First-principles data

[PBEsol+DMFT] VAg (P4/nmm): electronic heat capacity coefficient γ = 6.020 mJ/(mol K²)
[PBEsol+DMFT] Zr₂Ti₂BiSb (I4mm): electronic heat capacity coefficient γ = 10.578 mJ/(mol K²)
[PBEsol+DMFT] La6Co2Pt (P-31m): electronic heat capacity coefficient γ = 17.046 mJ/(mol K²)
[PBEsol+DMFT] CaNi₂Al (P4/mmm): electronic heat capacity coefficient γ = 6.328 mJ/(mol K²)
[PBEsol+DMFT] LaNiPdAs₂ (I4̄m2), +1.5% biaxial strain in the (110) plane: electronic heat capacity coefficient γ = 5.040 mJ/(mol K²)
[PBEsol+DMFT] Cr3PtN (Pm-3m) (remark: not the ground state): electronic heat capacity coefficient γ = 35.890 mJ/(mol K²)
[PBEsol+DMFT] Pt₇Ni₂ (P3̄1m): electronic heat capacity coefficient γ = 62.226 mJ/(mol K²)
[PBEsol+DMFT] rock-salt titanium carbide (TiC) (Fm3̄m): electronic heat capacity coefficient γ = 0.672 mJ/(mol K²) [observed: Sommerfeld coefficient 0.51 mJ/(mol K²) (B1 (NaCl type))]
[PBEsol+DMFT] RePd₂Co (I4/mmm): electronic heat capacity coefficient γ = 9.184 mJ/(mol K²)
[PBEsol+DMFT] Hf₂NiP (P2₁/m): electronic heat capacity coefficient γ = 5.960 mJ/(mol K²)
[PBEsol+DMFT] Cu₂STe (I4̄2d): electronic heat capacity coefficient γ = 6.276 mJ/(mol K²)
[PBEsol+DMFT] Sc3HfCo4 (Pmmm), +1.5% biaxial strain in the (001) plane: electronic heat capacity coefficient γ = 22.760 mJ/(mol K²)
[PBEsol+DMFT] Hf₂VPt (P4/mmm), (110) surface, 4.6 Å film: electronic heat capacity coefficient γ = 13.268 mJ/(mol K²)
[PBEsol+DMFT] Zr3NiO (Cmcm): electronic heat capacity coefficient γ = 8.495 mJ/(mol K²)
[PBEsol+DMFT] ZrNiGe (Pnma), +1% uniaxial strain along [100]: electronic heat capacity coefficient γ = 1.746 mJ/(mol K²)
[PBEsol+DMFT] Co₃Ni₂Cu₂ (C2/m): electronic heat capacity coefficient γ = 95.76 mJ/(mol K²)
[PBEsol+DMFT] Pd3O8 (R-3): electronic heat capacity coefficient γ = 19.01 mJ/(mol K²)
[PBEsol+DMFT] L12 TaCo₃, (311) surface, 5.4 Å film: electronic heat capacity coefficient γ = 38.464 mJ/(mol K²)
[PBEsol+DMFT] BaCaNi (P21/m), +2% uniaxial strain along [100], other dimensions held: electronic heat capacity coefficient γ = 4.110 mJ/(mol K²)
[PBEsol+DMFT] V₂CrC₆ (P6/mmm), on the lattice of V2CrB6: electronic heat capacity coefficient γ = 27.864 mJ/(mol K²)
[PBEsol+DMFT] HfRh2Ga (I4/mmm): electronic heat capacity coefficient γ = 6.432 mJ/(mol K²)
[PBEsol+DMFT] Mg3La2Co2 (C2/m), (100) surface, 14.9 Å film: electronic heat capacity coefficient γ = 25.256 mJ/(mol K²)
[PBEsol+DMFT] YTi₂Al₄ (I4/mmm): electronic heat capacity coefficient γ = 20.433 mJ/(mol K²)
[PBEsol+DMFT] HfZrMoZn (F4̄3m), (110) surface, 4.7 Å film: electronic heat capacity coefficient γ = 12.808 mJ/(mol K²)